First-principles data

Re(0001)/ilmenite-type MgTiO3(0001) / r2SCAN+rVV10 / interlayer distance at the interface 2.30 angstrom
HfRu3B (Pm-3m) / r2SCAN / mean Bader basin volume V_Bader of Hf 12.7 Å³ / mean Bader basin volume V_Bader of Ru 16.5 Å³ / mean Bader basin volume V_Bader of B 6.3 Å³
MgTlP (magnesium thallium phosphide) (R-3m, rhombohedral) / r2SCAN+rVV10 / V_zz at the P nucleus 0.42 ×10²¹ V/m² / quadrupole asymmetry parameter for phosphorus 0.00
AgP3Se6 (C2, monoclinic) / r2SCAN+rVV10 and r2SCAN / second-order elastic constant C11 82.8 GPa / second-order elastic constant C12 27.2 GPa / second-order elastic constant C13 7.8 GPa / second-order elastic constant C22 41.8 GPa / second-order elastic constant C23 9.1 GPa / second-order elastic constant C33 33.3 GPa